Calculated properties

[optB86b-vdW] ordered TbOI0.5Cl0.5 (space group No. 99) (remark: 4f moments left out): total magnetic moment per area of an isolated single layer = 0 μB per nm²